Computed values

Calculations on 6H-Ba3SmIr2O9 with DFT (r2SCAN) yield a 5p orbital population per Ba atom (occupied states) of 5.9, a normalized first moment of the occupied Ba 5p projected density of states about E_F of -12.28 eV, a 5d orbital population per Sm atom (occupied states) of 1.4, a normalized first moment of the occupied Sm 5d projected density of states about E_F of -3.72 eV, a 5d orbital population per Ir atom (occupied states) of 6.5 and a normalized first moment of the occupied Ir 5d projected density of states about E_F of -4.24 eV.

Calculations on Cr5Fe3 (Cmmm) with DFT (r2SCAN) yield a 3d orbital population per Cr atom (occupied states) of 5.0, a normalized first moment of the occupied Cr 3d projected density of states about E_F of -2.67 eV, a 3d orbital population per Fe atom (occupied states) of 6.7 and a normalized first moment of the occupied Fe 3d projected density of states about E_F of -2.93 eV.

With DFT (r2SCAN), we obtain for La3Ir2Si2 (Cmcm) a 5d orbital population per La atom (occupied states) of 2.2, a normalized first moment of the occupied La 5d projected density of states about E_F of -2.33 eV, a 4f orbital population per La atom (occupied states) of 0.2, a normalized first moment of the occupied La 4f projected density of states about E_F of -1.89 eV, a 5d orbital population per Ir atom (occupied states) of 8.0 and a normalized first moment of the occupied Ir 5d projected density of states about E_F of -2.82 eV.

Calculations on KBaGdMo3O12 (C2) with DFT (r2SCAN) yield a 3p orbital population per K atom (occupied states) of 6.0, an occupied K 3p band centre relative to the VBM of -10.46 eV, a 5p orbital population per Ba atom (occupied states) of 5.9, an occupied Ba 5p band centre relative to the VBM of -9.81 eV, a 5d orbital population per Gd atom (occupied states) of 1.1 and an occupied Gd 5d band centre relative to the VBM of -2.85 eV.

Calculations on Y2Nb3Si4 (P21/c) with DFT (r2SCAN) yield a 4d orbital population per Y atom (occupied states) of 2.3, a normalized first moment of the occupied Y 4d projected density of states about E_F of -2.30 eV, a 4d orbital population per Nb atom (occupied states) of 4.4, a normalized first moment of the occupied Nb 4d projected density of states about E_F of -2.12 eV, a 3p orbital population per Si atom (occupied states) of 2.9 and a normalized first moment of the occupied Si 3p projected density of states about E_F of -2.98 eV.

Calculations on Ba6MgAg2 (Immm) with DFT (r2SCAN) yield a 5p orbital population per Ba atom (occupied states) of 6.0, a normalized first moment of the occupied Ba 5p projected density of states about E_F of -14.60 eV, a 4d orbital population per Ag atom (occupied states) of 9.9 and a normalized first moment of the occupied Ag 4d projected density of states about E_F of -4.94 eV.

Calculations on AgCuHgGeS4 (I-4) with DFT (r2SCAN) yield a 4s orbital population per Ge atom (occupied states) of 1.2, an occupied Ge 4s band centre relative to the VBM of -10.79 eV, a 4p orbital population per Ge atom (occupied states) of 2.1, a 3p orbital population per S atom (occupied states) of 4.8 and an occupied S 3p band centre relative to the VBM of -3.70 eV.

Calculations on TlYIn2I6 (R3) with r2SCAN+rVV10 yield a 5p orbital population per In atom (occupied states) of 0.9, a 5p orbital population per I atom (occupied states) of 5.3 and an occupied I 5p band centre relative to the VBM of -2.04 eV.

With r2SCAN+rVV10, we obtain for C12H18IN (P21) a 2p orbital population per C atom (occupied states) of 2.9, an occupied C 2p band centre relative to the VBM of -5.33 eV, a 1s orbital population per H atom (occupied states) of 0.7, an occupied H 1s band centre relative to the VBM of -5.81 eV, a 2p orbital population per N atom (occupied states) of 2.5 and an occupied N 2p band centre relative to the VBM of -6.65 eV.

With DFT (r2SCAN), we obtain for LaMgGa6 (Pmm2) a 5d orbital population per La atom (occupied states) of 2.3, a normalized first moment of the occupied La 5d projected density of states about E_F of -2.49 eV, a 4f orbital population per La atom (occupied states) of 0.2, a normalized first moment of the occupied La 4f projected density of states about E_F of -1.33 eV, a 4s orbital population per Ga atom (occupied states) of 1.2 and a normalized first moment of the occupied Ga 4s projected density of states about E_F of -5.83 eV.

Calculations on Cs3K3Te4Se2 (P-62m) with r2SCAN+rVV10 yield a 5p orbital population per Te atom (occupied states) of 4.8, an occupied Te 5p band centre relative to the VBM of -1.44 eV, a 4p orbital population per Se atom (occupied states) of 4.8 and an occupied Se 4p band centre relative to the VBM of -1.88 eV.

With r2SCAN+rVV10, we obtain for BaSnP (P4/nmm) a 5p orbital population per Ba atom (occupied states) of 6.0, a normalized first moment of the occupied Ba 5p projected density of states about E_F of -13.15 eV, a 5s orbital population per Sn atom (occupied states) of 1.6, a normalized first moment of the occupied Sn 5s projected density of states about E_F of -7.06 eV, a 5p orbital population per Sn atom (occupied states) of 2.5 and a 3p orbital population per P atom (occupied states) of 4.5.

Calculations on Ba6PtIn2O (Fm-3m) with DFT (r2SCAN) yield a 5p orbital population per In atom (occupied states) of 3.1, a normalized first moment of the occupied In 5p projected density of states about E_F of -0.66 eV, a 2p orbital population per O atom (occupied states) of 5.3 and a normalized first moment of the occupied O 2p projected density of states about E_F of -4.12 eV.

Calculations on LaIr4Ga (P6/mmm) with DFT (r2SCAN) yield a 5d orbital population per La atom (occupied states) of 2.1, a normalized first moment of the occupied La 5d projected density of states about E_F of -3.05 eV, a 4f orbital population per La atom (occupied states) of 0.2, a normalized first moment of the occupied La 4f projected density of states about E_F of -1.79 eV, a 5d orbital population per Ir atom (occupied states) of 7.9 and a normalized first moment of the occupied Ir 5d projected density of states about E_F of -3.01 eV.

Calculations on Cr3NiSb4 (P-3m1) with DFT (r2SCAN) yield a 3d orbital population per Cr atom (occupied states) of 5.0, a normalized first moment of the occupied Cr 3d projected density of states about E_F of -2.32 eV, a 3d orbital population per Ni atom (occupied states) of 8.8, a normalized first moment of the occupied Ni 3d projected density of states about E_F of -2.53 eV, a 5s orbital population per Sb atom (occupied states) of 1.6 and a normalized first moment of the occupied Sb 5s projected density of states about E_F of -9.85 eV.

Calculations on ZnInMoO4 (Imma) with r2SCAN+U yield a 3d orbital population per Zn atom (occupied states) of 9.9, an occupied Zn 3d band centre relative to the VBM of -5.34 eV, a 5s orbital population per In atom (occupied states) of 0.5, an occupied In 5s band centre relative to the VBM of -5.80 eV, a 5p orbital population per In atom (occupied states) of 0.7 and an occupied In 5p band centre relative to the VBM of -4.52 eV.

With r2SCAN+rVV10, we obtain for Fr2Ag2ZrSe4 (C222) a 4d orbital population per Ag atom (occupied states) of 9.8, an occupied Ag 4d band centre relative to the VBM of -3.40 eV, a 4d orbital population per Zr atom (occupied states) of 2.9, a 4p orbital population per Se atom (occupied states) of 4.8 and an occupied Se 4p band centre relative to the VBM of -1.96 eV.

Calculations on BiCu6Se6 (Pnma) with DFT (r2SCAN) yield a 6s orbital population per Bi atom (occupied states) of 1.9, a normalized first moment of the occupied Bi 6s projected density of states about E_F of -10.99 eV, a 6p orbital population per Bi atom (occupied states) of 2.4, a 3d orbital population per Cu atom (occupied states) of 9.7, a normalized first moment of the occupied Cu 3d projected density of states about E_F of -2.38 eV and a 4p orbital population per Se atom (occupied states) of 4.7.

With r2SCAN+U, we obtain for PbCoOsO6 (P312) a 6s orbital population per Pb atom (occupied states) of 1.8, an occupied Pb 6s band centre relative to the VBM of -6.06 eV, a 6p orbital population per Pb atom (occupied states) of 0.8, an occupied Pb 6p band centre relative to the VBM of -4.49 eV, a 3d orbital population per Co atom (occupied states) of 7.1 and an occupied Co 3d band centre relative to the VBM of -2.89 eV.

Calculations on La5AlSn2 (I4/mcm) with DFT (r2SCAN) yield a 5s orbital population per Sn atom (occupied states) of 1.3, a normalized first moment of the occupied Sn 5s projected density of states about E_F of -7.16 eV, a 5p orbital population per Sn atom (occupied states) of 2.8 and a normalized first moment of the occupied Sn 5p projected density of states about E_F of -1.90 eV.

With r2SCAN+U, we obtain for brown phase BaNd2CuO5 a 2p orbital population per O atom (occupied states) of 5.0 and an occupied O 2p band centre relative to the VBM of -2.26 eV.

Calculations on La4Mg3Al (R-3m) with DFT (r2SCAN) yield a 5d orbital population per La atom (occupied states) of 2.6, a normalized first moment of the occupied La 5d projected density of states about E_F of -1.20 eV, a 4f orbital population per La atom (occupied states) of 0.1, a normalized first moment of the occupied La 4f projected density of states about E_F of -0.71 eV, a 3p orbital population per Al atom (occupied states) of 2.2 and a normalized first moment of the occupied Al 3p projected density of states about E_F of -1.32 eV.

Calculations on Ca2Rh3Al9 (Cmcm) with DFT (r2SCAN) yield a 4d orbital population per Rh atom (occupied states) of 8.5, a normalized first moment of the occupied Rh 4d projected density of states about E_F of -2.95 eV, a 3p orbital population per Al atom (occupied states) of 2.2 and a normalized first moment of the occupied Al 3p projected density of states about E_F of -3.25 eV.

With r2SCAN+rVV10, we obtain for K3InNp2S6 (C2/m) a 3p orbital population per K atom (occupied states) of 6.0, an occupied K 3p band centre relative to the VBM of -14.59 eV, a 5s orbital population per In atom (occupied states) of 0.9, an occupied In 5s band centre relative to the VBM of -6.95 eV, a 5p orbital population per In atom (occupied states) of 1.5 and a 6d orbital population per Np atom (occupied states) of 1.9.

Calculations on cubic Laves phase HoRh2 with DFT (r2SCAN) yield a 5d orbital population per Ho atom (occupied states) of 2.0, a normalized first moment of the occupied Ho 5d projected density of states about E_F of -2.66 eV, a 4d orbital population per Rh atom (occupied states) of 8.3 and a normalized first moment of the occupied Rh 4d projected density of states about E_F of -2.65 eV.

With r2SCAN+U, we obtain for Cs3U2Ge2O11 (P21/c) a 5p orbital population per Cs atom (occupied states) of 5.9, an occupied Cs 5p band centre relative to the VBM of -7.59 eV, a 6d orbital population per U atom (occupied states) of 1.6, an occupied U 6d band centre relative to the VBM of -3.96 eV, a 5f orbital population per U atom (occupied states) of 2.5 and an occupied U 5f band centre relative to the VBM of -2.18 eV.

Calculations on Nb2NiS4 (Pnnm) with DFT (r2SCAN) yield a 3d orbital population per Ni atom (occupied states) of 8.6, a normalized first moment of the occupied Ni 3d projected density of states about E_F of -2.89 eV, a 4d orbital population per Nb atom (occupied states) of 4.2, a normalized first moment of the occupied Nb 4d projected density of states about E_F of -3.45 eV, a 3p orbital population per S atom (occupied states) of 4.5 and a normalized first moment of the occupied S 3p projected density of states about E_F of -4.49 eV.

With r2SCAN+U, we obtain for Ni3Fe2Sb(PO4)6 (R3) a 5p orbital population per Sb atom (occupied states) of 1.1, a normalized first moment of the occupied Sb 5p projected density of states about E_F of -7.57 eV, a 3p orbital population per P atom (occupied states) of 1.1, a normalized first moment of the occupied P 3p projected density of states about E_F of -5.62 eV, a 2p orbital population per O atom (occupied states) of 5.1 and a normalized first moment of the occupied O 2p projected density of states about E_F of -3.53 eV.

Calculations on Fe2Ni5Pt2 (C2/m) with DFT (r2SCAN) yield a 3d orbital population per Fe atom (occupied states) of 6.6, a normalized first moment of the occupied Fe 3d projected density of states about E_F of -3.39 eV, a 3d orbital population per Ni atom (occupied states) of 8.8, a normalized first moment of the occupied Ni 3d projected density of states about E_F of -2.21 eV, a 5d orbital population per Pt atom (occupied states) of 9.0 and a normalized first moment of the occupied Pt 5d projected density of states about E_F of -4.07 eV.

With DFT (r2SCAN), we obtain for PtCu8Au2 (Immm) a 5d orbital population per Pt atom (occupied states) of 9.3, a normalized first moment of the occupied Pt 5d projected density of states about E_F of -3.40 eV, a 3d orbital population per Cu atom (occupied states) of 9.8, a normalized first moment of the occupied Cu 3d projected density of states about E_F of -2.73 eV, a 5d orbital population per Au atom (occupied states) of 9.8 and a normalized first moment of the occupied Au 5d projected density of states about E_F of -4.71 eV.

With r2SCAN+rVV10, we obtain for KTlHg2Cl6 (C2/c) a 3p orbital population per K atom (occupied states) of 6.0, an occupied K 3p band centre relative to the VBM of -11.67 eV, a 6s orbital population per Tl atom (occupied states) of 1.9, an occupied Tl 6s band centre relative to the VBM of -3.03 eV, a 6p orbital population per Tl atom (occupied states) of 0.8 and a 5d orbital population per Hg atom (occupied states) of 9.9.

With DFT (r2SCAN), we obtain for Cd3SiO5 (P4/nmm) a 4d orbital population per Cd atom (occupied states) of 10, an occupied Cd 4d band centre relative to the VBM of -6.45 eV, a 3p orbital population per Si atom (occupied states) of 0.9, an occupied Si 3p band centre relative to the VBM of -4.37 eV, a 2p orbital population per O atom (occupied states) of 5.3 and an occupied O 2p band centre relative to the VBM of -2.61 eV.